Simulation summary

- NaO6PuSr2 (#14): r2SCAN+U Vzz at the Na nucleus -0.28 ×10²¹ V/m², asymmetry parameter of the electric field gradient at Na 0.57, Na quadrupolar coupling constant CQ (absolute value) 0.702 MHz, frequency of the uppermost Na NQR line 0.369 MHz, Vzz at the Sr nucleus -4.63 ×10²¹ V/m², asymmetry parameter of the electric field gradient at Sr 0.43
- Ga2PtRh3 (#10): r2SCAN Vzz at the Ga nucleus -3.51 ×10²¹ V/m², asymmetry parameter of the electric field gradient at Ga 0.37, Ga quadrupolar coupling constant CQ (absolute value) 14.5 MHz, frequency of the uppermost Ga NQR line 7.42 MHz
- Pd4ScSn2Y (#166): r2SCAN Vzz at the Y nucleus -2.41 ×10²¹ V/m², asymmetry parameter of the electric field gradient at Y 0.00, Vzz at the Sc nucleus -1.06 ×10²¹ V/m², asymmetry parameter of the electric field gradient at Sc 0.00, Sc quadrupolar coupling constant CQ (absolute value) 5.61 MHz, frequency of the uppermost Sc NQR line 1.20 MHz
- Al4Co2Sc5 (#55): r2SCAN Vzz at the Co nucleus 7.02 ×10²¹ V/m², asymmetry parameter of the electric field gradient at Co 0.70, Co quadrupolar coupling constant CQ (absolute value) 71.3 MHz, frequency of the uppermost Co NQR line 14.5 MHz
- BiIn6Zn (#12): r2SCAN Vzz at the Zn nucleus -1.30 ×10²¹ V/m², asymmetry parameter of the electric field gradient at Zn 0.37, Zn quadrupolar coupling constant CQ (absolute value) 3.82 MHz, frequency of the uppermost Zn NQR line 1.12 MHz, Vzz at the Bi nucleus -14.7 ×10²¹ V/m², asymmetry parameter of the electric field gradient at Bi 0.53
- mozartite CaHMnO5Si: r2SCAN+U Vzz at the Ca nucleus -3.18 ×10²¹ V/m², asymmetry parameter of the electric field gradient at Ca 0.55, Ca quadrupolar coupling constant CQ (absolute value) 3.14 MHz, frequency of the uppermost Ca NQR line 0.651 MHz, Vzz at the Mn nucleus 0.95 ×10²¹ V/m², asymmetry parameter of the electric field gradient at Mn 0.96
- InMg5Sn3 (#193): r2SCAN Vzz at the In nucleus -3.72 ×10²¹ V/m², asymmetry parameter of the electric field gradient at In 0.00, In quadrupolar coupling constant CQ (absolute value) 69.5 MHz, frequency of the uppermost In NQR line 11.6 MHz, Vzz at the Sn nucleus -8.68 ×10²¹ V/m², asymmetry parameter of the electric field gradient at Sn 0.30
- V5Cr4Zn (P4/mmm): r2SCAN Vzz at the Zn nucleus -1.82 ×10²¹ V/m², asymmetry parameter of the electric field gradient at Zn 0.00, Zn quadrupolar coupling constant CQ (absolute value) 5.37 MHz, frequency of the uppermost Zn NQR line 1.61 MHz
- PaSe5Tl5 (#12): r2SCAN+rVV10 Vzz at the Pa nucleus 34.8 ×10²¹ V/m², asymmetry parameter of the electric field gradient at Pa 0.25
- Ga5Ir3La2 (#72): r2SCAN Vzz at the La nucleus 4.83 ×10²¹ V/m², La quadrupolar coupling constant CQ (absolute value) 24.1 MHz, frequency of the uppermost La NQR line 5.16 MHz
- LaNi2Zn (Pmmn): r2SCAN Vzz at the La nucleus -8.22 ×10²¹ V/m², asymmetry parameter of the electric field gradient at La 0.10, La quadrupolar coupling constant CQ (absolute value) 40.9 MHz, frequency of the uppermost La NQR line 8.76 MHz, Vzz at the Ni nucleus 5.46 ×10²¹ V/m², asymmetry parameter of the electric field gradient at Ni 0.24
- BiO4Ru (#63): r2SCAN Vzz at the Bi nucleus -27.1 ×10²¹ V/m², asymmetry parameter of the electric field gradient at Bi 0.06, Bi quadrupolar coupling constant CQ (absolute value) 276 MHz, frequency of the uppermost Bi NQR line 46.1 MHz, Vzz at the Ru nucleus 2.20 ×10²¹ V/m², asymmetry parameter of the electric field gradient at Ru 0.28
- F6K2NaRh (#225): r2SCAN Vzz at the K nucleus 0.00 ×10²¹ V/m², Vzz at the Na nucleus 0.00 ×10²¹ V/m², Vzz at the Rh nucleus 0.00 ×10²¹ V/m², Vzz at the F nucleus 13.7 ×10²¹ V/m², asymmetry parameter of the electric field gradient at F 0.00
- Ca2Pt7AlAs3 (I-4m2): r2SCAN Vzz at the Ca nucleus 1.20 ×10²¹ V/m², asymmetry parameter of the electric field gradient at Ca 0.68, Ca quadrupolar coupling constant CQ (absolute value) 1.19 MHz, frequency of the uppermost Ca NQR line 0.242 MHz, Vzz at the Al nucleus -0.29 ×10²¹ V/m², asymmetry parameter of the electric field gradient at Al 0.00
- AlNb2Ta8 (#2): r2SCAN Vzz at the Nb nucleus -1.43 ×10²¹ V/m², asymmetry parameter of the electric field gradient at Nb 0.28, Nb quadrupolar coupling constant CQ (absolute value) 11.1 MHz, frequency of the uppermost Nb NQR line 1.84 MHz, Vzz at the Al nucleus 2.05 ×10²¹ V/m², asymmetry parameter of the electric field gradient at Al 0.08
- F5KNaNbO (#129): r2SCAN Vzz at the O nucleus -4.91 ×10²¹ V/m², asymmetry parameter of the electric field gradient at O 0.00, O quadrupolar coupling constant CQ (absolute value) 3.04 MHz, frequency of the uppermost O NQR line 0.911 MHz
- Ga4Nb2Sc (#139): r2SCAN Vzz at the Sc nucleus 3.52 ×10²¹ V/m², asymmetry parameter of the electric field gradient at Sc 0.00, Sc quadrupolar coupling constant CQ (absolute value) 18.7 MHz, frequency of the uppermost Sc NQR line 4.01 MHz, Vzz at the Nb nucleus -9.53 ×10²¹ V/m², asymmetry parameter of the electric field gradient at Nb 0.00
- Rb2Pb2Te2Se (C2/m): r2SCAN+rVV10 Vzz at the Te nucleus 14.0 ×10²¹ V/m², asymmetry parameter of the electric field gradient at Te 0.35, Vzz at the Se nucleus 19.4 ×10²¹ V/m², asymmetry parameter of the electric field gradient at Se 0.32
- Co2O6RaSr (#38): r2SCAN+U Vzz at the Ra nucleus 31.1 ×10²¹ V/m², asymmetry parameter of the electric field gradient at Ra 0.28, Vzz at the Sr nucleus 5.31 ×10²¹ V/m², asymmetry parameter of the electric field gradient at Sr 0.13, Sr quadrupolar coupling constant CQ (absolute value) 39.1 MHz, frequency of the uppermost Sr NQR line 6.52 MHz
- TiTa2Nb2 (C2/m): r2SCAN Vzz at the Ti nucleus 0.72 ×10²¹ V/m², asymmetry parameter of the electric field gradient at Ti 0.34, Ti quadrupolar coupling constant CQ (absolute value) 4.28 MHz, frequency of the uppermost Ti NQR line 0.907 MHz, Vzz at the Ta nucleus 2.40 ×10²¹ V/m², asymmetry parameter of the electric field gradient at Ta 0.48
- Ru2Sb3Te (#6): r2SCAN Vzz at the Te nucleus -16.0 ×10²¹ V/m², asymmetry parameter of the electric field gradient at Te 0.82
- C16H17ClO4 (#2): r2SCAN+rVV10 Vzz at the Cl nucleus 34.8 ×10²¹ V/m², asymmetry parameter of the electric field gradient at Cl 0.15, Cl quadrupolar coupling constant CQ (absolute value) 68.8 MHz, frequency of the uppermost Cl NQR line 34.6 MHz
- Sc3Y (#44): r2SCAN Vzz at the Y nucleus 1.05 ×10²¹ V/m², asymmetry parameter of the electric field gradient at Y 0.61
- In4Mg3Sn2 (#15): r2SCAN Vzz at the Sn nucleus -4.45 ×10²¹ V/m², asymmetry parameter of the electric field gradient at Sn 0.88